With r2SCAN+rVV10, we obtain for Cu2SiTe3 in Cc a net magnetic moment of 0.0 μB/atom. Calculations on Co2FeSe4 in C2/m with r²SCAN yield a net magnetic moment of 0.0 μB/atom.